Calculated properties

We ran r2SCAN+rVV10 on B4O3N2 (Fmm2) and found that its volume of the conventional unit cell is 346.0 Å³, its number of formula units Z is 4 and its volume per atom is 9.610 Å³.